According to r2SCAN+rVV10, amorphous In73Zn27 oxide (remark: a learned potential made the glass) has a density of 6.569 g/cm³, a Young's modulus of 99.711 GPa, a mean coordination of the cations of 5.198, a mean bond length of 2.117 Å and a formation energy of -1.707 eV/atom.
At the r2SCAN level, YSi₉O₂ (P-3m1) shows a density of 2.83 g/cm³, an energy above competing phases of 37 meV/atom and a cohesive energy of 5.29 eV/atom.
According to r2SCAN+rVV10, a-Hf-Sc-Al-O-N (cation ratio Hf:Sc:Al = 60:30:10, N/(N+O) = 0.31) (remark: a learned potential made the glass) has a density of 7.662 g/cm³, a Young's modulus of 154.722 GPa, a mean coordination of the cations of 5.658, a mean bond length of 2.105 Å and a formation energy of -3.036 eV/atom.
At the r2SCAN level, Sc₂Ca₂O₅ (Pbam) (at 6 GPa) shows a density of 3.704 g/cm³, a mean distance to the nearest neighbour of 2.093 Å and a mean distance from the Ca site to its 8 nearest neighbours of 2.554 Å.
According to PBEsol, PaNb27V26C54 (P-3m1) has a density of 7.21 g/cm³, an energy above competing phases of 104 meV/atom and a states at Fermi level of 0.43 per eV per atom.
At the r2SCAN+rVV10 level, AlPd₅Na₂I₂Cl₂ (I4/mmm) shows a density of 5.87 g/cm³, an energy above competing phases of 50 meV/atom, a cohesive energy of 3.76 eV/atom and a states at Fermi level of 0.23 per eV per atom.
At the r2SCAN+rVV10 level, amorphous As27Se47Te18S8 (remark: a learned potential made the glass) shows a density of 4.581 g/cm³, a Young's modulus of 16.288 GPa, a mean coordination of 2.305, a mean bond length of 2.465 Å and a formation energy of 0.011 eV/atom.
According to r2SCAN+rVV10, a-Al₀.₅Ti₀.₂₇Ta₀.₁₇Hf₀.₀₆Ox (remark: a learned potential made the glass) has a density of 4.851 g/cm³, a Young's modulus of 131.739 GPa, a mean coordination of the cations of 5.149, a mean bond length of 1.899 Å and a formation energy of -3.225 eV/atom.
According to r2SCAN+U, VAlBeO₄ (Pnma) has a density of 4.05 g/cm³ and an energy above competing phases of -4 meV/atom.